First-principles data

At the r2SCAN level, CaCu3Zn2 (P6/mmm) shows a bulk modulus B0 of 91 GPa. According to r2SCAN+rVV10, HgBeO2 (P21) has a bulk modulus B0 of 72 GPa. According to PBEsol, BaSnS2 (Pm) has a bulk modulus B0 of 42 GPa. According to PBEsol, CuHgTlTe3 (Cm) has a bulk modulus B0 of 44 GPa. According to vdW-DF2, Cu2Si (Immm) (remark: doubtful: it relaxed to a cell whose proportions differ from the given one's by over 8%) has a bulk modulus B0 of 78 GPa. At the r2SCAN level, K2InSb (Pbcm) shows a bulk modulus B0 of 19 GPa. According to r2SCAN, Zr2SiAsS2 (P-4m2) has a bulk modulus B0 of 126 GPa. At the r2SCAN+rVV10 level, Ba8AsN4 (C2/m) shows a bulk modulus B0 of 26 GPa. At the r2SCAN+rVV10 level, C15H12N6OPbS2 (P-1) shows a bulk modulus B0 of 15 GPa. At the r2SCAN+rVV10 level, Sr2ZnSnN (P21/m) shows a bulk modulus B0 of 48 GPa. At the PET-OMat-S (machine-learned potential) level, HfNbTi2C4 (P2/m) shows a bulk modulus B0 of 251 GPa. At the PBEsol level, ordered Y2S2.5Te0.5 (C2/m) shows a bulk modulus B0 of 38 GPa. At the r2SCAN level, Mg3SeS2 (Immm) shows a bulk modulus B0 of 74 GPa. According to r2SCAN, Sr8Ni (Fm-3m) has a bulk modulus B0 of 13 GPa. At the r2SCAN+rVV10 level, CdCl2 (cadmium(II) chloride) (R-3m) shows a bulk modulus B0 of 24 GPa. At the r2SCAN+rVV10 level, EuBr3·6H2O (P2/c) shows a bulk modulus B0 of 22 GPa. At the r2SCAN level, NbNi3Pd2 (Cmmm) shows a bulk modulus B0 of 210 GPa. According to r2SCAN+rVV10, Co3Ni (Pm-3m) has a bulk modulus B0 of 222 GPa. According to r2SCAN, GdMoO4Br (P-1) has a bulk modulus B0 of 54 GPa. According to PBEsol, CoRh4 (I4/m) has a bulk modulus B0 of 271 GPa. At the r2SCAN level, NaGd(SO4)2 (P21/m) shows a bulk modulus B0 of 44 GPa. At the r2SCAN level, LaGa2Al2 (I4/mmm) shows a bulk modulus B0 of 78 GPa. According to PBEsol, ordered Si0.5Ge0.5 (P63mc) has a bulk modulus B0 of 81 GPa. At the r2SCAN+rVV10 level, InSn2Te (P-3m1) shows a bulk modulus B0 of 30 GPa. According to MACE-MPA-0 (machine-learned potential), CuMn2As2O8 (P-1) has a bulk modulus B0 of 64 GPa. At the PBEsol level, ordered CdS0.25Se0.25Te0.5 (Amm2) shows a bulk modulus B0 of 48 GPa. At the r2SCAN level, MgFeSn4 (I4/mcm) shows a bulk modulus B0 of 56 GPa. According to r2SCAN, ZrOs8B (P-31m) has a bulk modulus B0 of 342 GPa. According to r2SCAN+rVV10, CaICl (calcium chloride iodide) (C2/m) has a bulk modulus B0 of 15 GPa. According to EAM (force field), Ag2Cu7 (P-31m) has a bulk modulus B0 of 110 GPa. At the r2SCAN level, Ni3ZnAs2 (P6/mmm) shows a bulk modulus B0 of 140 GPa. At the r2SCAN level, ordered Hf0.8Zr0.2Co (P4/mmm) shows a bulk modulus B0 of 148 GPa.